First-principles data

Calculations on half-Heusler NbRuSb (F-43m, #216) with DFT (LDA) yield a volume of the conventional unit cell (12 atoms) of 225.6 Å³ and a volume per atom of 18.80 Å³.

Calculations on BaMg2N2 (P-3m1, #164) with DFT-PBEsol yield a volume of the conventional unit cell (5 atoms) of 78.18 Å³.

With rev-vdW-DF2, we obtain for Bi4Te2S (R-3m) a volume of the conventional unit cell (hexagonal axes, Z = 3) of 678.7 Å³.

Calculations on SrAg2O2 (P-3m1, #164) with hybrid DFT (HSE06) yield a volume of the conventional unit cell of 80.04 Å³ and a number of atoms in the cell of 5.

Calculations on TaSi5C5Sn (Cm, #8) with MACE-MPA-0 (machine-learned potential) yield a volume of the conventional unit cell of 305.9 Å³ and a number of formula units Z of 2.

Calculations on MgGeTeO6 (P42nm, #102) with DFT (r2SCAN) yield a volume of the conventional unit cell (Z = 2) of 184.7 Å³.

Calculations on SrMg5P4 (P-3m1, #164) with PET-OMat-S+D3(BJ) (machine-learned potential) yield a volume of the conventional unit cell (Z = 1) of 205.7 Å³.

With DFT-PBEsol, we obtain for D023 HfAl3 (I4/mmm, #139) a volume of the conventional unit cell of 268.0 Å³ and a number of atoms in the cell of 16.

Calculations on RbBrClF (Cm, #8) with r2SCAN+rVV10 yield a volume of the conventional unit cell of 237.2 Å³, a number of atoms in the cell of 8 and a volume per atom of 29.65 Å³.

With DFT (r2SCAN), we obtain for Ba2MgIn3 (Cm, #8) a volume of the conventional unit cell (12 atoms) of 396.8 Å³ and a volume per atom of 33.07 Å³.

Calculations on Ba2CoMoO6 (I4/mmm) with DFT (r2SCAN) yield a volume of the conventional unit cell of 264.0 Å³ and a number of formula units Z of 2.

Calculations on IrCoSi (Pm, #6) with DFT-PBEsol yield a volume of the conventional unit cell of 143.6 Å³, a number of atoms in the cell of 12 and a volume per atom of 11.97 Å³.